Simulation summary

r²SCAN predicts that Zr₆AlTe₂ (P6̄2m) has a bulk modulus of 113 GPa.
r²SCAN gives InTiS₂ (R3̄m) an intraband plasma frequency of 4.46 eV, an rms electron group velocity at EF of 5.51 ×10⁵ m/s, a ρλ of 15.5 ×10⁻¹⁶ Ω m², an ωp,min of 2.25 eV, a highest plasma frequency ωp in any direction of 5.23 eV and a best-axis ρλ of 11.8 ×10⁻¹⁶ Ω m².
r²SCAN gives Rb₅SiO₄(OH) (C2/m) a distance between the nearest hydrogen and oxygen atoms of 0.96 Å, a distance between the nearest silicon and oxygen atoms of 1.65 Å and a distance between the nearest rubidium and oxygen atoms of 2.75 Å.
MACE-MPA-0 (machine-learned potential) predicts that SnSiMn6Ge4 (P6/mmm) has an elastic constant C44 of 51.61 GPa, a Voigt-Reuss-Hill Poisson ratio ν_VRH of 0.237, a longitudinal acoustic velocity (polycrystalline average) of 5.072 km/s, a polycrystalline transverse sound velocity of 2.976 km/s and a ΘD (elastic) of 395.4 K.
r²SCAN predicts that Cu2CdSnSe2S2 (C2) has a ΔE_hull of 16 meV/atom, a cohesive energy per atom of 3.37 eV/atom, a volumetric mass density of 5.28 g/cm3 and a spin-orbit-corrected formation energy per atom of -0.485 eV/atom.
LDA predicts that Rb₂ZnCl₄ (I4/mmm) has a total (electronic + ionic) dielectric constant of 9.2.
r²SCAN+rVV10 with HSE06 band edges gives Cl on Se's site in InSiSe3 (C2/m) (site 4i at 0.31 0 0.39) a (+/−) transition level above the valence band of 1.06 eV and a (+/−) transition level below the conduction band of 0.19 eV.
HSE gives orthorhombic Bi₂SiO₅ (Cmc2₁) (under biaxial strain of -0.5% in the (100) plane) a calculated E_gap of 4.09 eV.
PET-OMAD-S (machine-learned potential) predicts that Al2Se2Te (I41md) has a shear modulus (VRH average) of 17.30 GPa, a Hill-averaged Young's modulus of 41.91 GPa, an elastic constant C11 of 61.42 GPa, an elastic constant C12 of 5.68 GPa, an elastic constant C13 of 12.03 GPa and an elastic constant C33 of 38.16 GPa.
r²SCAN gives the (011̄2) surface of NiFe₅O₈ (R3̄m) (top layer half a layer of Fe, then NiFeO₄ and, on the other side, top layer half a layer of Fe, then Fe₂O₄) a mean surface excess energy per unit area of 1.29 J/m2 and an azimuthally averaged mean surface stress (tensile > 0) of 0.8 N/m.
r²SCAN+rVV10 predicts that the (010) surface of Sc₂TiRu₃Si₃ (Amm2) (slab thickness = 5.8 Å) has a calculated E_gap of 0.00 eV.
r²SCAN predicts that Gd₂GaSbO₇ (Imma) has a formation enthalpy of -2.76 eV/atom.
r²SCAN+rVV10 predicts that BaLaCuTe₃ (Cmcm) has a second-order elastic constant C44 of 1.7 GPa, a second-order elastic constant C55 of 22.6 GPa and a second-order elastic constant C66 of 31.7 GPa.
GGA-PBEsol gives NbTa₃Co₇Cu (P3m1) ([11̄00], [0001] shear strain component = +3%) an average nearest-neighbor distance of 2.457 Å, a min. Nb–1NN distance of 2.718 Å and a maximum first-shell bond length around niobium of 2.928 Å.
HSE predicts that Na₃Cd₂Cl₇ (I4/mmm) has a calculated minimum vertical band gap of 4.047 eV.
r²SCAN+rVV10 predicts that InSbS₃ (R3m) has a volumetric mass density of 4.74 g/cm3, an E_hull (compound itself excluded from the hull) of 54 meV/atom and a cohesive energy per atom of 3.42 eV/atom.
PET-OMat-S (machine-learned potential) gives Mn₄Co₄BiSb₃ (P4̄3m) (at the lattice parameters of Mn₄Rh₄BiSb₃) a frequency of the lowest Γ-point optical mode (negative values denote imaginary frequencies) of 69.52 cm-1.
HSE predicts that the ZnO(112̄0)/cubic ZnS(100) interface (remark: this method missed its lab check) has a valence-band offset (film minus the substrate) of -0.41 eV and a conduction-band offset (film minus the substrate) of -1.29 eV. In the lab, the interface of ZnS with ZnO shows a valence band offset of 1.7 eV (ZnS's edge is the higher, film, 298 K, UPS) and a conduction band offset of 2.15 eV (ZnS's edge is the higher, film, 298 K, derived from measured valence offset and bandgap difference, UPS plus bandgaps).
r²SCAN gives Ag₃TaI₂F₆ (C2/m) a n(Ag 4d) per atom summed over filled states of 9.9, a barycentre of the filled part of the Ag 4d band referenced to the valence band edge Ev of -2.37 eV, a n(Ta 5d) per atom summed over filled states of 2.0, a barycentre of the filled part of the Ta 5d band referenced to the valence band edge Ev of -6.28 eV, a n(I 5p) per atom summed over filled states of 5.3 and a barycentre of the filled part of the I 5p band referenced to the valence band edge Ev of -2.14 eV.
r²SCAN predicts that CsCl-type TmIr has an average QTAIM charge of Tm of 1.61 e and an average QTAIM charge of Ir of -1.61 e.
r²SCAN gives ScIrAl (P6̄2m) a Fermi-level density of states g(EF) in the presence of SOC of 0.61 per eV per atom and a spin-orbit-corrected cohesive energy E_coh of 5.65 eV/atom.
r²SCAN predicts that Ti₂AuIn (P4/mmm) has a volume dependence of the magnetic moment, ∂ln m/∂ln V of 0.48 and an inverse volume compressibility of 127 GPa.
r²SCAN predicts that BaMg6Tl2 (P4/mmm) has a n(Ba 5p) per atom summed over filled states of 6.0, a band center ε_5p − EF of occupied Ba states of -13.99 eV, a n(Tl 6s) per atom summed over filled states of 1.7, a band center ε_6s − EF of occupied Tl states of -6.68 eV, a n(Tl 6p) per atom summed over filled states of 3.3 and a band center ε_6p − EF of occupied Tl states of -1.67 eV.
r²SCAN+rVV10 predicts that Sr₃Ge₂As₄ (P2₁/c) has a B/G ratio of 1.46, a longitudinal sound velocity of 4.41 km/s, a transverse elastic wave velocity vt of 2.64 km/s, a vm of 2.92 km/s, a characteristic Debye temperature Θ of 289 K and a theoretical minimum κL of 0.60 W/mK.